DFT results

Calculations on orthorhombic Mg₂O₅S (space group Pnma) with r²SCAN+U+rVV10 yield a magnetic moment per formula unit of 0.00 μB.
With PBE0, we obtain for spinel Ni₃S₄ a magnetic moment per formula unit of 0.00 μB.
Calculations on trigonal Zr₃B₄Cl₂ (space group P3̄m1) with GGA-PBE yield a magnetic moment per formula unit of 0.00 μB.
Calculations on Bi2NiHfO6 (space group Pc) with HSE06+D3 yield a magnetic moment per formula unit of 0.00 μB.
With r²SCAN, we obtain for Ca2Ir2Zn (space group C2/c) a magnetic moment per formula unit of 0.6 μB.
Calculations on Th4Si3Te2 (space group R-3m) with r²SCAN yield a magnetic moment per formula unit of 0.00 μB.
With r²SCAN+U, we obtain for monoclinic FeKPO₄ (space group P2₁/c) a magnetic moment per formula unit of 0.00 μB.
With r²SCAN+U+rVV10, we obtain for trigonal Mo₂WCl₁₂ (space group P3̄1m) a magnetic moment per formula unit of 0.00 μB.
With r²SCAN+U, we obtain for rhombohedral VCrFe₂O₆ (space group R3) a magnetic moment per formula unit of 5.0 μB.
Calculations on tetragonal CoNdSi (space group I4₁md) with r²SCAN+rVV10 (remark: 4f moments left out) yield a magnetic moment per formula unit of 0.00 μB.
With HSE, we obtain for orthorhombic Bi₂In₂CoAg (space group F222) (remark: doubtful: it relaxed to a cell whose proportions differ from the given one's by over 8%; another spin order may be lower) a magnetic moment per formula unit of 1.90 μB.
Calculations on hexagonal Ru₂InBa₃O₉ (space group P6₃/mmc) with r²SCAN yield a magnetic moment per formula unit of 0.00 μB.
With r²SCAN+rVV10, we obtain for tetragonal Ga₅AuTe₈ (space group P4̄2m) a magnetic moment per formula unit of 0.00 μB.
With DFT-LDA, we obtain for hexagonal FeZrSb (space group P6₃mc) (remark: other calculations of this phase find no net moment) a magnetic moment per formula unit of 0.94 μB.
Calculations on tetragonal Al₅CuPtCo (space group P4mm) with HSE12s (remark: another spin order may be lower) yield a magnetic moment per formula unit of 1.36 μB.
Calculations on rhombohedral WLaBaLiO₆ (space group R3) with r²SCAN yield a magnetic moment per formula unit of 0.00 μB.
Calculations on orthorhombic Ir₇Fe₅B₃ (space group Pmma) with GGA-PBE yield a magnetic moment per formula unit of 0.00 μB.
Calculations on orthorhombic Mg₄SrSe₅ (space group Imm2) with r²SCAN yield a magnetic moment per formula unit of 0.00 μB.
With r²SCANh, we obtain for AgHg2BSe4 (space group Pmn21) a magnetic moment per formula unit of 0.00 μB.
Calculations on Sr2WO5 (space group Pnma) with HSE yield a magnetic moment per formula unit of 0.00 μB.
With GGA-PBE, we obtain for FeCu3Co4Mn4Ni4 (space group I4mm) (remark: another spin order may be lower) a magnetic moment per formula unit of 21.10 μB.
With optB86b-vdW+U, we obtain for orthorhombic NiErC₂ (space group Amm2) (remark: other calculations of this phase find no net moment) a magnetic moment per formula unit of 3.04 μB.
Calculations on orthorhombic NiTmSi₂ (space group Cmcm) with GGA-PBE (remark: 4f moments left out) yield a magnetic moment per formula unit of 0.00 μB.
Calculations on monoclinic Mn₇Cu₄O₁₆ (space group C2/m) with HSE yield a magnetic moment per formula unit of 21.00 μB.
Calculations on monoclinic SnMgAsP (space group Cc) with r²SCAN+rVV10 yield a magnetic moment per formula unit of 0.00 μB.
Calculations on hexagonal Co₆MoW (space group P6̄m2) with GGA-PBE (remark: other calculations of this phase find no net moment) yield a magnetic moment per formula unit of 1.83 μB.
With HSE, we obtain for triclinic Be₄Br₃F₅ (space group P1) a magnetic moment per formula unit of 0.00 μB.
Calculations on BaRu2B2 (space group Fddd) with r²SCAN yield a magnetic moment per formula unit of 0.00 μB.
With r²SCAN, we obtain for rhombohedral Sn₃NiLi₂O₈ (space group R3̄m) (remark: the magnetic order is undecided) a magnetic moment per formula unit of 2.00 μB.
With r²SCAN+rVV10, we obtain for rhombohedral BiNaTeSe (space group R3m) a magnetic moment per formula unit of 0.00 μB.
Calculations on CuMoFe2Pt4 (space group P4/mmm) with HSE (remark: another spin order may be lower) yield a magnetic moment per formula unit of 7.60 μB.
With HISS, we obtain for tetragonal In₂CoSc₃ (space group P4/mmm) a magnetic moment per formula unit of 0.69 μB.